Computed values

formula & space group & theory & result \\
\hline
cubic NbRuRhGa & F-43m & PET-OMat-S (machine-learned potential) & unit-cell volume 242.4 Å³; number of formula units Z 4 \\
Al2SbBi & R3m & GGA-PBEsol & unit cell volume (hexagonal axes) 366.4 Å³; number of atoms in the cell 12 \\